formula; symmetry; theory; result
Sr₂PdAu₄Ge₃ (strontium palladium gold germanide); P4̄m2, no. 115; DFT-r2SCAN; "average Bader volume of Sr 18.7 Å3; average Bader volume of Pd 20.5 Å3; average Bader volume of Au 24.9 Å3; average Bader volume of Ge 18.9 Å3"
BaPdTe (barium palladium telluride); P6₃/mmc, no. 194; r2SCAN+rVV10; "average Bader volume of Ba 26.6 Å3; average Bader volume of Pd 25.6 Å3; average Bader volume of Te 34.3 Å3"
Ag₆S₂Te; C2/c, no. 15; DFT-r2SCAN; "average Bader volume of Ag 20.2 Å3; average Bader volume of Te 29.9 Å3; average Bader volume of S 22.7 Å3"
intermetallic CaYRh₂; P4/mmm, no. 123; DFT-r2SCAN; "average Bader volume of Ca 12.9 Å3; average Bader volume of Y 14.2 Å3; average Bader volume of Rh 26.1 Å3"
intermetallic Mg₈Ir₂Au; C2/m, no. 12; DFT-r2SCAN; "average Bader volume of Mg 6.7 Å3; average Bader volume of Ir 49.2 Å3; average Bader volume of Au 46.7 Å3"
Cs₂Mn₃S₄ (cesium manganese sulfide); Ibam, no. 72; r2SCAN+rVV10; "average Bader volume of Cs 34.4 Å3; average Bader volume of Mn 13.4 Å3; average Bader volume of S 30.7 Å3"
high-temperature La₂O₆W; -; DFT-r2SCAN; "average Bader volume of La 18.4 Å3; average Bader volume of W 9.0 Å3; average Bader volume of O 14.8 Å3"
ZnNiHfO4; Imma; r2SCAN+U; "average Bader volume of Zn 11.0 Å3; average Bader volume of Ni 8.9 Å3; average Bader volume of Hf 9.7 Å3; average Bader volume of O 12.7 Å3"
intermetallic ReAl₆; Cmcm, no. 63; DFT-r2SCAN; "average Bader volume of Re 43.5 Å3; average Bader volume of Al 11.5 Å3"
intermetallic Zr₂CoCu; Amm2, no. 38; DFT-r2SCAN; "average Bader volume of Zr 15.2 Å3; average Bader volume of Co 19.2 Å3; average Bader volume of Cu 18.5 Å3"
intermetallic Pr₅Ni₆In₁₁; Cmmm, no. 65; DFT-r2SCAN; "average Bader volume of Pr 21.8 Å3; average Bader volume of Ni 17.3 Å3; average Bader volume of In 23.7 Å3"
Cs₂CuCdBr₅ (cesium copper cadmium bromide); Cmc2₁, no. 36; r2SCAN+rVV10; "average Bader volume of Cs 37.3 Å3; average Bader volume of Cu 16.4 Å3; average Bader volume of Cd 17.5 Å3; average Bader volume of Br 38.2 Å3"